Hf4CaN6 (C2/m); r2SCAN; unit cell volume (Z = 2): 301.6 Å³; volume per atom: 13.71 Å³
alpha′-InAg3 (Pm-3m); PBE+D3(BJ); cell volume: 72.03 Å³; number of atoms in the cell: 4
CrP2 (P63/mmc); optB88-vdW+U; cell volume V (Z = 2): 88.76 Å³
TiSb2 (Pnma); r2SCAN; cell volume: 263.5 Å³; number of atoms in the cell: 12; volume per atom: 21.96 Å³
PtNi5O8 (Immm); r²SCAN+U; unit cell volume (28 atoms): 291.5 Å³
WScC2 (R-3m); r2SCAN; volume of the conventional unit cell (hexagonal axes, Z = 3): 133.2 Å³
Pd4Ni (R-3m); r2SCAN; unit-cell volume (hexagonal axes, 15 atoms): 214.0 Å³
TiGe2O6 (C2); HSE06; conventional cell volume (Z = 2): 283.9 Å³
BiIn2SbO8 (Immm); HSE06; volume of the unit cell: 306.3 Å³; number of atoms in the cell: 24; volume per atom: 12.76 Å³
1T-HfSe2 (P-3m1); r²SCAN+rVV10; cell volume: 75.59 Å³; number of formula units Z: 1
SrBi2O6 (P-31m); PBEsol; volume of the conventional unit cell: 144.2 Å³; number of formula units Z: 1; volume per atom: 16.02 Å³
In6Ag3Cu2Co (P2/m); PBE; volume of the conventional unit cell: 252.5 Å³; number of atoms in the cell: 12
Fe2SrBa3Se9 (P3m1); r2SCAN (remark: not the ground state); unit cell volume (Z = 1): 443.8 Å³
MnScCsI6 (P312); PET-OMat-S (machine-learned potential); cell volume V: 433.9 Å³; number of formula units Z: 1; volume per atom: 48.21 Å³
SrO2C2N2 (Fdd2); r2SCAN; unit cell volume: 812.6 Å³; number of atoms in the cell: 56
Sb2GaP2As (P3m1); r²SCAN+D3(BJ); cell volume V (Z = 1): 172.0 Å³